Calculated properties

crystal; symmetry; method; remark; result
CsRbB2Cl8; P-3; r2SCAN+rVV10; -; "conventional cell volume 329.4 Å³; number of atoms in the cell 12"
Zr2Ru5SnSi2; P4/mbm; r2SCAN meta-GGA; -; "conventional cell volume 312.0 Å³; number of atoms in the cell 20; volume per atom 15.60 Å³"
HfNbSi2; R-3m; DFT (PBE); -; "conventional cell volume (hexagonal axes) 217.0 Å³; number of formula units Z 3"
HgMo2Te4; R-3m; r2SCAN+rVV10; -; "conventional cell volume (hexagonal axes, 21 atoms) 555.4 Å³; volume per atom 26.45 Å³"
chalcopyrite ZGP; I-42d; r2SCAN meta-GGA; -; "conventional cell volume (Z = 4) 318.4 Å³; volume per atom 19.90 Å³"
Sr3CaSe8; P2; SG4; -; "conventional cell volume 325.8 Å³; number of formula units Z 1; volume per atom 27.15 Å³"
Si3P4; P63/m; DFT (PBE); -; "conventional cell volume 304.8 Å³; number of atoms in the cell 14"
Tl3In2Cl7; P-1; optB86b-vdW; -; conventional cell volume (Z = 1) 351.5 Å³
β-silver(I) iodide; P63mc; r2SCAN+rVV10; -; "conventional cell volume 139.1 Å³; number of formula units Z 2"
CsAlVF6; Imma; r2SCAN+U; -; "conventional cell volume (36 atoms) 534.6 Å³; volume per atom 14.85 Å³"
In2Al3Ga3P6Sb2; Cm; DFT (PBEsol); -; "conventional cell volume 753.9 Å³; number of formula units Z 2"
GeSb2Se4; R-3m; rev-vdW-DF2; -; "conventional cell volume (hexagonal axes) 514.9 Å³; number of atoms in the cell 21"
Gd3AlO; P-4m2; DFT (PBEsol); -; "conventional cell volume 105.6 Å³; number of formula units Z 1"
La2O2Te; P-3m1; r2SCAN meta-GGA; -; "conventional cell volume 113.3 Å³; number of formula units Z 1; volume per atom 22.66 Å³"
Y8P3SeS4; R-3m; r2SCAN meta-GGA; -; "conventional cell volume (hexagonal axes) 1065 Å³; number of atoms in the cell 48; volume per atom 22.18 Å³"
ZrTeSe; P3m1; r2SCAN+rVV10; -; "conventional cell volume 85.14 Å³; number of formula units Z 1"
BiRhTe; P213; r2SCAN+D4; -; "conventional cell volume 280.0 Å³; number of atoms in the cell 12; volume per atom 23.33 Å³"
ScZrRuAu; P4mm; MACE-MPA-0 (machine-learned potential); -; "conventional cell volume 74.22 Å³; number of formula units Z 1"
BaHOBr; P63mc; r2SCAN meta-GGA; -; conventional cell volume (Z = 2) 190.4 Å³
Al2SeSTe; Cc; DFT (PBEsol); doubtful: two programs disagree under PBEsol; conventional cell volume (20 atoms) 527.2 Å³
Hf2Zr2TiC3N2; Cm; r2SCAN meta-GGA; -; "conventional cell volume (20 atoms) 238.6 Å³; volume per atom 11.93 Å³"
CuAl2-type iron digermanide; -; DFT-LDA; -; conventional cell volume (12 atoms) 160.9 Å³
W4MoSi10; C2/m; r2SCAN meta-GGA; -; "conventional cell volume 402.6 Å³; number of formula units Z 2"
WVN; C2/m; DFT (PBEsol); -; "conventional cell volume 133.5 Å³; number of atoms in the cell 12"